DFT results

Q: What does LDA (VWN) give for the tungsten titanium carbide W$_3$TiC$_4$ (P$\bar{6}$m2)?
A: The N(E) within ~0.2 eV of E$_F$ is 0.498 states/eV per atom and the highest spin moment of any atom is 0.001 Bohr magnetons.

Task: estimate the HSE06 result for the nickel palladium telluride Ni$_2$PdTe$_2$ (C2/c).
Answer: calculated band-gap energy 0.00 eV

Task: estimate the r2SCAN+rVV10 result for SrRuGe (P4/nmm).
Answer: bulk modulus B 53 GPa

Task: estimate the r2SCAN result for the palladium gallium antimonide PdGaSb (P4$_2$/mmc).
Answer: width of the photon-energy range with hyperbolic dispersion 0.00 eV and avg. Im ε$_{inter}$ for λ from 800 to 2500 nm 32

Q: What does r2SCAN with HSE06 band edges give for a Pr$_\text{Li}$ center in LiSi$_2$N$_3$ (Cmc2$_1$) (under the most favorable growth conditions for the defect)?
A: The defect formation energy at the valence band maximum (q = +2) is -2.93 eV, the defect formation energy at the valence band maximum (q = +1) is 0.99 eV, the defect formation energy at the valence band maximum (q = 0) is 5.68 eV, the defect formation energy at the valence band maximum (q = -1) is 10.96 eV and the defect formation energy at the valence band maximum (q = -2) is 16.42 eV.

Q: What does r2SCAN give for the (11-20) surface of Mg2Pb2SnS5 (R-3m) (5.9 Å film)?
A: The E$_{vac}$ − E$_{CBM}$ is 3.73 eV.

Q: What does PBEsol give for the Ni-Cu-In compound Ni$_2$CuIn (I$\bar{4}$m2)?
A: The formation enthalpy is -0.04 eV/atom.

Task: estimate the r2SCAN+U result for Ag$_2$Mn$_3$(P$_2$O$_7$)$_2$ (P$\bar{1}$).
Answer: maximum local magnetic moment 4.28 Bohr magnetons, J$_s$ 0.00 T and lowest energy among non-FM spin configurations, referenced to FM -3 meV per magnetic atom

Q: What does r2SCAN give for Ta2NbRu3 (Pmma)?
A: The volume per atom is 15.7 Å³/atom.

Q: What does LDA give for monoclinic Ba2AlSnP (P21/m)?
A: The formation enthalpy is -0.83 eV/atom.

Task: estimate the r2SCAN result for Er3Cu4Si4 (Immm) (remark: without LO-TO splitting).
Answer: highest Γ-point phonon frequency 407 cm⁻¹

Q: What does r2SCAN+rVV10 give for the rubidium lanthanum cerium sulfide Rb$_4$LaCe$_3$S$_8$ (R$\bar{3}$m) (temperature: 300 K)?
A: The 3rd-order/2nd-order force ratio in percent for thermal displacements with classical statistics is 19 and the 4ph percentage of the scattering rate of heat-carrying modes is 8.

Q: What does r2SCAN with HSE06 band edges give for an Al$_\text{i}$ center in gallium aluminum nitride GaAl$_3$N$_4$ (Pm) (under the most favorable growth conditions for the defect)?
A: The defect formation energy with E$_F$ halfway between the VBM and CBM is 7.21 eV.

Q: What does r2SCAN+rVV10 give for P2N3Se (Cmc21) (no spin)?
A: The density is 3.50 g/cc, the cohesive energy of the solid is 4.05 eV/atom and the density of states at the Fermi level is 0.546 per eV per atom.

Task: estimate the r2SCAN result for Cu$_4$SiP$_{10}$ (R3m).
Answer: elastic stiffness C11 181 GPa, elastic stiffness C12 45.4 GPa, elastic stiffness C13 29.7 GPa, elastic stiffness C33 203 GPa, elastic stiffness C44 55.8 GPa and elastic stiffness C14 16.4 GPa

Q: What does PBEsol+DMFT give for the Mn-Pd-In compound MnPd$_4$In$_5$ (P4/mmm)?
A: The largest long-lived d-shell local moment in the paramagnetic state is 3.166 Bohr magnetons and the highest instantaneous on-site magnetic moment of the d electrons is 3.364 Bohr magnetons.

Q: What does r2SCAN+rVV10 give for the lead bismuth telluride PbBi$_4$Te$_7$ (P$\bar{3}$m1)?
A: The modulus of rigidity (G) is 19.4 GPa, the elastic modulus (E) is 48.3 GPa, the ν is 0.24, the density is 7.69 g/cc, the hydrostatic bulk modulus is 29.6 GPa and the universal anisotropy is 1.8.
When it is measured, the density is 7.91 g/cm³ (trigonal, X-ray density).

Task: estimate the r2SCAN + SOC result for p-type conduction in C$_7$H$_4$N$_3$OTl (P$\bar{1}$) (remark: The holes are so heavy that they may hop rather than move in bands, which the calculation assumes).
Answer: absolute Seebeck coefficient S(T = 600 K) at doping level N = 1e+18 cm⁻³ 726 uV/K, absolute Seebeck coefficient S(T = 600 K) at doping level N = 1e+19 cm⁻³ 528 uV/K, absolute Seebeck coefficient S(T = 600 K) at doping level N = 1e+20 cm⁻³ 328 uV/K and absolute Seebeck coefficient S(T = 600 K) at doping level N = 1e+21 cm⁻³ 121 uV/K

Task: estimate the r2SCAN result for Pd9Pt2Au (P4/mmm).
Answer: Drude plasma frequency 5.49 eV, v$_F$,rms 3.29 ×10⁵ m/s, ρ$_0$ × λ 7.11 ×10⁻¹⁶ Ω m², lowest free-carrier plasma energy 5.25 eV, maximum plasma frequency 5.61 eV and figure of merit ρλ along the optimal transport axis 6.79 ×10⁻¹⁶ Ω m²

Q: What does r2SCAN and r2SCAN+rVV10 give for SrIn(BF$_4$)F$_2$ (P1)?
A: The ε(0) is 6.7.

Q: What does r2SCAN give for Fe13Si3 (Pm-3m)?
A: The volume per atom is 11.3 Å³/atom.

Task: estimate the r2SCAN result for the Ca-Ag-In compound CaAg$_5$In$_2$ (Immm).
Answer: density 7.73 g/cc

Q: What does r2SCAN+rVV10 give for the rubidium mercury neptunium sulfide Rb$_2$HgNp$_3$S$_8$ (R3m)?
A: The energy above hull (E$_{hull}$) is 78 meV atom⁻¹, the cohesive energy of the solid is 4.49 eV/atom, the density is 4.91 g/cc and the energy of formation including the spin-orbit interaction is -1.507 eV/atom.

Task: estimate the r2SCAN result for the Zn-Ga-Sn compound ZnGaSn (F$\bar{4}$3m).
Answer: ε$_1$ at 633 nm -34 and imaginary part of the dielectric function at 633 nm 19